DFT results

r²SCAN predicts that SrCa2As2 (strontium calcium arsenide) (P-3m1, #164) ((0001) biaxial strain, ε = -1.2%) has a lowest optical-branch frequency at the BZ center (negative for an imaginary mode) of 98.23 cm-1, a direction-averaged optical dielectric constant of 6.393 and a direction-averaged n(0) of 2.528.
r2SCAN+rVV10 predicts that the (30-1) facet of CdZnSe2 (cadmium zinc selenide) (Cm, #8) (Se termination above Cd2Zn2Se3, from the bulk band edges) has a surface ionization potential (IP) of 5.89 eV.